Calculated properties

formula & symmetry & case & theory & remark & result \\
\hline
tetragonal rubidium zinc indium phosphide RbZnIn2P3 & P4_2/mmc & - & HSE06 & - & computed direct band gap 1.17 eV \\
MoS2 & P-6m2 & - & HSE06+SOC & - & undoped thermopower at 900 K with ∇T along a -407 uV/K; Seebeck tensor component S_cc at 900 K without doping 751 uV/K \\
hexagonal chromium nitride CrN2 & P-6m2 & at a temperature of 300 K & r2SCAN & - & lattice heat conductivity 200 W/(m·K); κ_lat without phonon-isotope scattering 220 W/(m·K); lattice thermal conductivity including grain-boundary scattering (100 nm grains) 75 W/(m·K); lattice heat diffusivity 71 mm²/s; volumetric specific heat at constant volume 2.87 MJ/(m³ K); heat-capacity-weighted phonon–phonon linewidth in per cent of frequency 0.19 \\
orthorhombic La2NHCl2 & Ibam & V_N center & the study of a defect (r2SCAN, against HSE06's band edges) & - & defect formation enthalpy at mid-gap E_F under the growth conditions most favourable to the defect -1.25 eV \\
orthorhombic PtCo4Ni3 intermetallic & Pmm2 & - & PBEsol & - & DOS near E_F (about ±0.2 eV) 1.120 states/eV per atom; spin polarization near the Fermi level -70.22 %; Hill-averaged shear modulus G_H 114.3 GPa; E_VRH 295.7 GPa; largest on-site spin moment 1.769 μ_B; Hill-averaged Poisson ratio 0.294 \\
tetragonal Mg2ZrAl intermetallic & P4/mmm & - & r2SCAN & - & Im ε_inter at ħω = 0.5 eV 29; Im ε_inter at ħω = 0.75 eV 23; Im ε_inter at ħω = 1 eV 20; Im ε_inter at ħω = 1.25 eV 21; Im ε_inter at ħω = 1.5 eV 21; Im ε_inter at ħω = 2 eV 18 \\
hexagonal Zr4SiC2S & P-6m2 & - & r2SCAN & - & ε′(633 nm) -3.5; imaginary dielectric function ε_2(633 nm) 17 \\
tetragonal GaAl4N2P3 & I-4m2 & +0.8% (001) biaxial strain & r2SCAN & without LO-TO splitting & ω_max(Γ) 607 cm^-1 \\
monoclinic Rb4(O2)Br3 & C2/c & - & r2SCAN+rVV10 & - & valence band edge splitting ΔE_v between spin channels 0.45 eV; onset of opposite-spin states above the bottom of the conduction band 2.07 eV \\
Ca2SiO4 (010)/RbLuSe2 (10-14) & - & - & r2SCAN+rVV10 with HSE06 band edges & - & valence band step from RbLuSe2 to Ca2SiO4 -2.39 eV; conduction band step from RbLuSe2 to Ca2SiO4 0.888 eV \\
tetragonal RbTcO2F4 & P-42_1m & - & r2SCAN+rVV10 shifted to the HSE06 gap & - & direct optical absorption onset E_onset at 1 μm⁻¹ 4.25 eV; computed energy difference ΔE (absorption onset minus band gap) 0.02 eV; direct optical absorption onset E_onset at 10 μm⁻¹ 5.24 eV; absorption coefficient at 589 nm from direct transitions 0.00 per μm; ideal solar cell efficiency for a 0.5 μm thick absorber with direct absorption only 0.0 % \\
tetragonal Ti2IrAu intermetallic & P4/mmm & - & r2SCAN & - & average spin moment m_s per Ti site including the moments it induces 0.69 μ_B \\